Calculated properties

When SiSeS (space group #24) is calculated with r2SCAN, the density is 3.15 g/cm³, the energy above competing phases is 26 meV/atom and the cohesive energy is 4.00 eV/atom. As measured, SiSeS (phase not stated) has a density of 2.63 g/cm³ (orthorhombic, shock-synthesised).
When Sn3NO4F3 (space group R3) is calculated with HSE06, the lowest optical phonon at the zone centre (negative if imaginary) is 43.07 cm⁻¹.
When ZnBe3O4 (space group #121) is calculated with r2SCAN (remark: signs depend on the cell's orientation), the ions' part of the Pockels coefficient (r41) is -0.82 pm/V and the ions' part of the Pockels coefficient (r63) is -0.78 pm/V.
When electron carriers in Ge2Sb2Se5 (space group #164) is calculated with r²SCAN with spin–orbit coupling (remark: The undoped crystal's own electrons and holes change the coefficient by 10 μV/K or more up to 10¹⁹ per cm³ at 600 K and up to 10¹⁹ at 900 K, and the second set's often at heavier doping and lower temperature too. Those values, of which some even have their sign reversed, hang on the gap, and on giving electrons and holes the same relaxation time. r2SCAN usually makes a gap too narrow. HSE06 gives these bands a gap of 0.38 eV), the Seebeck coefficient at 900 K (doping 1e+18 per cm³) is 29 μV/K, the Seebeck coefficient at 900 K (doping 1e+19 per cm³) is -151 μV/K and the Seebeck coefficient at 900 K (doping 1e+20 per cm³) is -216 μV/K.
We ran r²SCAN+rVV10 on Cs2Yb2BiAs (space group P4mm) and found that its quadrupole coupling size (As) is 17.8 MHz and its highest NQR line (As) is 8.89 MHz.
When MnPd9Sn2 (space group #123) is calculated with r2SCAN, the nearest neighbours (Mn–Pd) is 2.76 Å, the nearest neighbours (Pd–Pd) is 2.76 Å and the nearest neighbours (Pd–Sn) is 2.81 Å.
When wolframite NiWO4 is calculated with r²SCAN+U, the mean on site force constant (Ni) is 179 N/m, the mean on site force constant (W) is 722 N/m and the mean on site force constant (O) is 265 N/m.
When Ho4AsS3 (space group #221) is calculated with r2SCAN, the shear modulus is 58 GPa and the Young's modulus is 147 GPa.
We ran r²SCAN+rVV10 on Cs5OBrCl2 (space group #71) and found that its energy above hull is 62 meV/atom, its cohesive energy is 3.06 eV/atom and its density is 3.80 g/cm³.
We ran PBEsol on RhNi2Al3 (space group P-3m1) and found that its lowest optical phonon at the zone centre (negative if imaginary) is 140.3 cm⁻¹, its resistivity from phonons at 300 K (in the basal plane) is 10.65 μΩ cm, its resistivity from phonons at 300 K (along c) is 10.14 μΩ cm, its electron-phonon coupling constant λ is 0.414 and its electrons' mean free path at 300 K is 12.03 nm.
We ran r2SCAN on Zr4Mn7Ge6 (space group #229) and found that its states at the Fermi level per eV per atom of its element (Zr 4d) is 0.76, its states at the Fermi level per eV per atom of its element (Mn 3d) is 0.69, its states at the Fermi level per eV per atom of its element (Ge 4s) is 0.023 and its states at the Fermi level per eV per atom of its element (Ge 4p) is 0.19.
We ran r2SCAN on AlNbO4 (space group #13) and found that its elastic constant (C44) is 85.8 GPa, its elastic constant (C55) is 125 GPa, its elastic constant (C66) is 69.2 GPa, its elastic constant (C15) is -11.6 GPa, its elastic constant (C25) is -57.6 GPa and its elastic constant (C35) is -39.4 GPa.
When CrFeRh2 (space group #119) is calculated with r2SCAN, the mean Bader charge (Cr) is 0.87 e, the mean Bader charge (Fe) is 0.44 e and the mean Bader charge (Rh) is -0.65 e.
When VTaCSe2 (space group P3m1) is calculated with OFR2 (remark: doubtful: it includes the strain energy of another functional's geometry), the formation energy is -0.81 eV/atom.
When Sr2ZrPt3Sb4 (space group #115) (under biaxial strain of -1.2% in the (001) plane) is calculated with r2SCAN, the volume is 24.1 Å³/atom.
We ran PBEsol on HfZrP2S2 (space group #44) and found that its lowest optical phonon at the zone centre (negative if imaginary) is 115.0 cm⁻¹.
When NbSi (space group Pm-3m) is calculated with PBEsol+DMFT, the largest lasting moment of a d shell in the paramagnet is 0.104 μB, the largest instantaneous moment of a d shell is 1.738 μB and the mass enhancement of the quasiparticles is 1.094.
When Ca2BiVO6 (space group Cmc21) (at 300 K) is calculated with r2SCAN, the lattice thermal conductivity within one 100 nm grain (a) is 1.3 W/(m K), the lattice thermal conductivity within one 100 nm grain (b) is 0.89 W/(m K) and the lattice thermal conductivity within one 100 nm grain (c) is 2.0 W/(m K).
When BaMg2AgGa (space group #107) is calculated with r2SCAN, the formation energy is -0.28 eV/atom.
When Au(111) on Zr-terminated ZrB2(0001) is calculated with r²SCAN+rVV10, the work of separation is 3.95 J/m², the contact angle is 0 degrees and the spacing is 2.45 Å.
We ran BEEF-vdW on Hf6MoWCo4 (space group #139) and found that its formation energy is -0.25 eV/atom.
We ran r2SCAN on WFe4Pd (space group #216) and found that its mean Bader basin volume (W) is 16.0 Å³, its mean Bader basin volume (Fe) is 10.9 Å³ and its mean Bader basin volume (Pd) is 16.2 Å³.
When Sr2MgPd4Bi3 (space group P-4m2) is calculated with r²SCAN+rVV10, the permittivity at 633 nm (ε1) is -5.1 and the permittivity at 633 nm (ε2) is 11.
When Mn2Co3In (space group #164) is calculated with PBEsol, the volume is 12.2 Å³/atom.